{"compound": "monoclinic Cd2Zn2Se3Te", "space_group": "Pm", "method": "PET-OMAD-S (machine-learned potential)", "cell volume V [Å³]": 212.7, "number of formula units Z": 1}
{"compound": "tetragonal Ta3V3In2", "space_group": "I4mm", "method": "HSE06", "unit cell volume [Å³]": 272.1, "number of atoms in the cell": 16, "volume per atom [Å³]": 17.00}
{"compound": "tetragonal CsInO2", "space_group": "I-42d", "method": "r2SCAN", "unit cell volume (Z = 4) [Å³]": 336.3}
{"compound": "YPt2Si2", "space_group": "I4/mmm", "method": "PBE", "conventional cell volume [Å³]": 173.5, "number of atoms in the cell": 10, "volume per atom [Å³]": 17.35}
{"compound": "orthorhombic Cs4Au2SbAs", "space_group": "Amm2", "method": "PBEsol", "volume of the unit cell [Å³]": 603.0, "number of atoms in the cell": 16, "volume per atom [Å³]": 37.69}
{"compound": "LaV2Si2C", "space_group": "P4/mmm", "method": "PBEsol", "unit cell volume (6 atoms) [Å³]": 90.27}
{"compound": "monoclinic CaGe2O5", "method": "r2SCAN+D3(BJ)", "cell volume V [Å³]": 361.0, "number of atoms in the cell": 32}
{"compound": "monoclinic Hf(CN2)2", "space_group": "P2/c", "method": "r2SCAN+rVV10", "cell volume [Å³]": 183.8, "number of formula units Z": 2}
{"compound": "triclinic C13H13FN2OS", "space_group": "P-1", "method": "r2SCAN+rVV10", "unit cell volume (Z = 2) [Å³]": 639.2}
{"compound": "K3NpS4", "space_group": "P2/c", "method": "r2SCAN+rVV10", "unit cell volume [Å³]": 447.5, "number of formula units Z": 2, "volume per atom [Å³]": 27.97}
{"compound": "tetragonal Tl5Sn3", "space_group": "P4/mmm", "method": "TM", "volume of the unit cell [Å³]": 221.6, "number of formula units Z": 1}
{"compound": "C36 TaZn2", "method": "r2SCAN", "unit cell volume [Å³]": 349.0, "number of formula units Z": 8, "volume per atom [Å³]": 14.54}
{"compound": "half-Heusler TiPtGe", "method": "PET-OMat-S (machine-learned potential)", "volume of the conventional unit cell (Z = 4) [Å³]": 214.8, "volume per atom [Å³]": 17.90}
{"compound": "triclinic Hf2TaNb5S12", "space_group": "P1", "method": "LC-ωPBE", "unit cell volume [Å³]": 419.0, "number of atoms in the cell": 20, "volume per atom [Å³]": 20.95}
{"compound": "tetragonal CdI2", "space_group": "P4_2/nmc", "method": "optB86b-vdW", "unit-cell volume [Å³]": 243.7, "number of formula units Z": 2}
{"compound": "monoclinic HfZrSn2S8", "space_group": "P2/m", "method": "BEEF-vdW", "unit cell volume (12 atoms) [Å³]": 302.4}